First-principles data

DFT (PBEsol) gives Cr3Te4 [R-3] a volume of the unit cell (hexagonal axes, Z = 6) of 915.5 Å³ and a volume per atom of 21.80 Å³.